First-principles data

Formula	Symmetry	Case	Theory	Remark	Result
PbCd₄Se₅	Imm2	+3.6% shear strain between [100] and [010]	PBEsol+D3(BJ)	-	E(ε) − E(0) 0.641 meV atom⁻¹; shearing stress 0.197 GPa
PbZnNiO₄	Imma	-	r2SCAN+U	-	m_e*[001] 0.23 mₑ; electron effective mass along a 0.25 mₑ; conduction-band effective mass along b 0.29 mₑ
SrMgHfPt₂	I-4m2	-	MACE-MPA-0 (machine-learned potential)	-	softest optical mode frequency at q = 0 (negative if unstable) 81.85 1/cm
Ti₆Ru₅Ir	Immm	-	r2SCAN	-	color coordinate L* 81; a* 2; CIELAB b* (+ yellow, − blue) -3; chroma (C*_ab) 4
Sr₃TeS₂	Immm	interstitial hydrogen atom, in the growth that favours it most	r2SCAN+rVV10 with HSE06 band edges	-	defect formation energy at the valence band maximum (q = +1) 0.46 eV; defect formation energy at the valence band maximum (q = 0) 2.38 eV; defect formation energy at the valence band maximum (q = -1) 3.23 eV
Ag₃AuZn₃	Cmmm	-	r2SCAN	-	ε_2 at 0.5 eV excluding the intraband (Drude) term 129; ε_2 at 0.75 eV excluding the intraband (Drude) term 83; ε_2 at 1 eV excluding the intraband (Drude) term 47; ε_2 at 1.25 eV excluding the intraband (Drude) term 29; ε_2 at 1.5 eV excluding the intraband (Drude) term 21; ε_2 at 2 eV excluding the intraband (Drude) term 11
Fe₃Ir	Fm-3m	(100) facet, terminated by 2 Fe over FeIr	r2SCAN	-	workfunction 3.5 eV
paracostibite (CoSbS)	-	-	r2SCAN + SOC	The undoped crystal's own electrons and holes change the coefficient by 10 μV/K or more up to 10¹⁹ per cm³ at 600 K and up to 10²⁰ at 900 K, and the second set's often at heavier doping and lower temperature too. Those values, of which some even have their sign reversed, hang on the gap, and on giving electrons and holes the same relaxation time. r2SCAN usually makes a gap too narrow. HSE06 gives these bands a gap of 1.32 eV	σ/τ at zero doping and T = 300 K 1.8e-05 ×10¹⁸ per Ω m s; σ/τ at zero doping and T = 600 K 0.025 ×10¹⁸ per Ω m s; σ/τ at zero doping and T = 900 K 0.35 ×10¹⁸ per Ω m s